MnPSe3 in R-3; r2SCAN+rVV10; area-normalized exfoliation energy 16.5 meV/Å^2; E_exf per atom 58 meV atom⁻¹; depth of the monolayer valence band maximum below the vacuum level 5.79 eV; monolayer electron affinity 4.09 eV
Ta3Te4Se2 in C2/m; r2SCAN+rVV10; area-normalized exfoliation energy 25.1 meV/Å^2; E_exf per atom 96 meV atom⁻¹; exfoliation energy from a more stable stacking 25.9 meV/Å^2; N(EF) of the monolayer 0.45 per eV per atom; work function of the layer 4.97 eV
Ge1 Mn1 Se3 in R3̄; r2SCAN+rVV10; area-normalized exfoliation energy 20.9 meV/Å^2; E_exf per atom 74 meV atom⁻¹; N(EF) of the monolayer 0.48 per eV per atom; work function of the layer 5.48 eV
Bi2 Se4 Sr1 in R3̄m; r2SCAN+rVV10; area-normalized exfoliation energy 17.9 meV/Å^2; exfoliation energy without dispersion correction 3.9 meV/Å^2
Gd2PI2 in P-3m1; r2SCAN+rVV10; area-normalized exfoliation energy 14.9 meV/Å^2; exfoliation energy without dispersion correction 2.35 meV/Å^2
Ba2PtZn in R3m; r2SCAN+rVV10; area-normalized exfoliation energy 35.4 meV/Å^2; E_exf per atom 156 meV atom⁻¹; N(EF) of the monolayer 1.00 per eV per atom; work function of the layer 2.61 eV; overall nucleus-to-nucleus thickness of the 2D sheet 4.11 Å
P1 Sc1 Te1 in Pmmn; r2SCAN+rVV10; area-normalized exfoliation energy 23.8 meV/Å^2; E_exf per atom 52 meV atom⁻¹; N(EF) of the monolayer 0.33 per eV per atom; work function of the layer 5.42 eV; overall nucleus-to-nucleus thickness of the 2D sheet 7.05 Å
Co8(HPO2Cl)(H2PO2)7Cl8·8H2O in P1; r2SCAN+U+rVV10; area-normalized exfoliation energy 11.2 meV/Å^2
Hf1 Po1 Se4 in P2/m; r2SCAN+rVV10; area-normalized exfoliation energy 17.2 meV/Å^2; E_exf per atom 77 meV atom⁻¹; depth of the monolayer valence band maximum below the vacuum level 6.18 eV
S5 Sb2 Te1 in Cmcm; r2SCAN+rVV10; area-normalized exfoliation energy 16.5 meV/Å^2; E_exf per atom 68 meV atom⁻¹; exfoliation energy from a more stable stacking 23.6 meV/Å^2
CdI2-type SiS2 in P-3m1; rev-vdW-DF2; area-normalized exfoliation energy 19.13 meV/Å^2
LiSbAt4 in C2/m; r2SCAN+rVV10; area-normalized exfoliation energy 13.7 meV/Å^2; E_exf per atom 75 meV atom⁻¹; exfoliation energy from a more stable stacking 15.3 meV/Å^2
Br3 Ir1 in C2/m; r2SCAN+rVV10; area-normalized exfoliation energy 15.1 meV/Å^2; E_exf per atom 66 meV atom⁻¹; depth of the monolayer valence band maximum below the vacuum level 6.06 eV
LaB in Cmcm; r2SCAN+rVV10; area-normalized exfoliation energy 74.4 meV/Å^2; E_exf per atom 223 meV atom⁻¹; N(EF) of the monolayer 0.68 per eV per atom; work function of the layer 3.33 eV; net moment μ_net of the free-standing layer 0.27 μB per formula unit
Mn1 Se4 Sn1 in P2/m; r2SCAN+rVV10; area-normalized exfoliation energy 17.9 meV/Å^2; E_exf per atom 71 meV atom⁻¹; exfoliation energy from a more stable stacking 20.3 meV/Å^2; N(EF) of the monolayer 0.08 per eV per atom; band overlap energy of an isolated layer 0.09 eV
Ni1 P1 Se3 in C2/m; r2SCAN+rVV10; area-normalized exfoliation energy 18.1 meV/Å^2; exfoliation energy without dispersion correction 3.4 meV/Å^2
I6 Li2 Zr1 in R3̄; r2SCAN+rVV10; area-normalized exfoliation energy 12.8 meV/Å^2; E_exf per atom 64 meV atom⁻¹; depth of the monolayer valence band maximum below the vacuum level 6.58 eV
BiPd2Te2 in P63/mmc; r2SCAN+rVV10; area-normalized exfoliation energy 37.6 meV/Å^2; E_exf per atom 114 meV atom⁻¹; N(EF) of the monolayer 0.49 per eV per atom; work function of the layer 5.07 eV; overall nucleus-to-nucleus thickness of the 2D sheet 5.25 Å
Nb1 Se4 Zr1 in P2/m; r2SCAN+rVV10; area-normalized exfoliation energy 22.5 meV/Å^2; E_exf per atom 86 meV atom⁻¹; N(EF) of the monolayer 0.38 per eV per atom; work function of the layer 5.20 eV; overall nucleus-to-nucleus thickness of the 2D sheet 3.25 Å
Cr1 Se1 Te1 in P3m1; r2SCAN+rVV10; area-normalized exfoliation energy 23.3 meV/Å^2; E_exf per atom 88 meV atom⁻¹; N(EF) of the monolayer 0.36 per eV per atom; work function difference ΔΦ between the two faces of the monolayer 0.61 eV; net moment μ_net of the free-standing layer 2.6 μB per formula unit
Pd1 S2 in P2₁/c; r2SCAN+rVV10; area-normalized exfoliation energy 26.3 meV/Å^2; E_exf per atom 133 meV atom⁻¹; depth of the monolayer valence band maximum below the vacuum level 5.75 eV; monolayer electron affinity 4.33 eV
Br1 Ca1 H1 in P4/nmm; r2SCAN+rVV10; area-normalized exfoliation energy 17.1 meV/Å^2; E_exf per atom 42 meV atom⁻¹; depth of the monolayer valence band maximum below the vacuum level 7.11 eV; monolayer electron affinity 2.44 eV; overall nucleus-to-nucleus thickness of the 2D sheet 5.32 Å
Fe1 Mn1 Te4 in C2/m; r2SCAN+rVV10; area-normalized exfoliation energy 24.4 meV/Å^2; E_exf per atom 106 meV atom⁻¹; N(EF) of the monolayer 0.42 per eV per atom; work function of the layer 4.88 eV; net moment μ_net of the free-standing layer 3.35 μB per formula unit